Values from experiment

Task: give the experimental result for Mo2C (polycrystal, alpha-Mo2C, orthorhombic, nominal composition Mo0.65C0.35).
Answer: Sommerfeld coefficient 6.81 mJ/(mol K²)